First-principles data

DFT-PBEsol predicts that OsSnS (space group Pmn21) has a unit-cell volume (Z = 2) of 107.2 Å³.
DFT-PBEsol predicts that In₂AlSe₄ (space group #121) has a unit-cell volume of 392.5 Å³ and a number of atoms in the cell of 14.
PET-OMat-S (machine-learned potential) predicts that ordered Zn₀.₂₅Cd₀.₇₅Se (space group #215) has a unit-cell volume (8 atoms) of 225.8 Å³.
DFT-r2SCAN predicts that Pb₃Cd₂SeTe₄ (space group #166) has a unit-cell volume (hexagonal axes, Z = 3) of 928.6 Å³.
r2SCAN+rVV10 predicts that InBO2 (space group Cmc21) has a unit-cell volume of 231.7 Å³ and a number of atoms in the cell of 16.
r2SCAN+rVV10 gives WIrRh₃Ni₃ (space group #115) a unit-cell volume of 102.6 Å³, a number of atoms in the cell of 8 and a volume per atom of 12.83 Å³.
DFT-HSE06 predicts that Rb₂ZrBr₅I (space group #107) has a unit-cell volume (Z = 2) of 683.8 Å³.
DFT-PBE gives InBN₂ (space group #160) a unit-cell volume (hexagonal axes, 12 atoms) of 129.3 Å³ and a volume per atom of 10.77 Å³.
MACE-MPA-0 (machine-learned potential) predicts that BiCrO3 (space group R3c) has a unit-cell volume (hexagonal axes) of 378.3 Å³, a number of atoms in the cell of 30 and a volume per atom of 12.61 Å³.
MACE-MPA-0 (machine-learned potential) predicts that Cs₄NCl (space group #215) has a unit-cell volume of 361.2 Å³, a number of atoms in the cell of 6 and a volume per atom of 60.21 Å³.
DFT-r2SCAN predicts that Y₈Si (space group #2) has a unit-cell volume (72 atoms) of 2243 Å³.
DFT-HSE06 predicts that TaRuFeTl (space group #216) has a unit-cell volume (Z = 4) of 245.5 Å³.
PBE+D3(BJ) gives platinum ditelluride (space group #164) a unit-cell volume (Z = 1) of 71.96 Å³.
PBE+D3(BJ) predicts that ordered GaTe₀.₅Se₀.₅ (space group #187) has a unit-cell volume (8 atoms) of 218.2 Å³.
DFT-r2SCAN gives copper zinc silicon selenide (space group #121) a unit-cell volume (16 atoms) of 337.9 Å³ and a volume per atom of 21.12 Å³.
DFT-r2SCAN gives Nb₂NiSi₂ (space group #71) a unit-cell volume (Z = 2) of 141.3 Å³.
r2SCAN+rVV10 predicts that C₄H₇ONICl (space group #2) has a unit-cell volume (30 atoms) of 350.1 Å³ and a volume per atom of 11.67 Å³.
DFT-r2SCAN predicts that Zr₅SiSb₃ (space group #193) has a unit-cell volume of 377.5 Å³ and a number of atoms in the cell of 18.
DFT-r2SCAN predicts that YCo₂Ge₂ (space group #129) has a unit-cell volume of 157.6 Å³ and a number of atoms in the cell of 10.
vdW-DF3-opt2 gives TiTe₅ (space group #63) a unit-cell volume of 749.0 Å³ and a number of atoms in the cell of 24.
DFT-r2SCAN gives ScHfRuZn (space group #99) a unit-cell volume of 70.00 Å³, a number of formula units Z of 1 and a volume per atom of 17.50 Å³.
r2SCAN+rVV10 gives Sm3WO6(BO3) (space group P63) a unit-cell volume (Z = 2) of 345.8 Å³.
MACE-MPA-0 (machine-learned potential) gives Pd2CuSn (space group Pmmm) a unit-cell volume of 255.5 Å³ and a number of atoms in the cell of 16.
optB86b-vdW predicts that CuAsSe (space group P-3m1) has a unit-cell volume of 131.1 Å³ and a number of atoms in the cell of 6.
r2SCAN+D3(BJ) gives Y₂SeH₄ (space group #166) a unit-cell volume (hexagonal axes) of 259.8 Å³ and a number of atoms in the cell of 21.
PBE+D3(BJ) gives zinc selenide (space group #129) a unit-cell volume of 86.24 Å³ and a number of formula units Z of 2.
r2SCAN+rVV10 predicts that RhTeCl (space group C2/m) has a unit-cell volume (Z = 4) of 279.2 Å³.
DFT-r2SCAN predicts that Rh₂SiSb (space group #26) has a unit-cell volume of 132.2 Å³ and a number of atoms in the cell of 8.
WC predicts that MoWGe4 (space group Cmmm) has a unit-cell volume (12 atoms) of 179.9 Å³ and a volume per atom of 14.99 Å³.
DFT-r2SCAN predicts that NaCu₃Ge₄O₁₂ (space group #204) has a unit-cell volume (Z = 2) of 369.2 Å³ and a volume per atom of 9.230 Å³.
revTPSS gives double perovskite Ba₂LuSbO₆ a unit-cell volume of 575.7 Å³ and a number of formula units Z of 4.
PET-MAD-S 1.6 (machine-learned potential) predicts that alpha-lithium aluminate has a unit-cell volume (hexagonal axes) of 95.36 Å³ and a number of atoms in the cell of 12.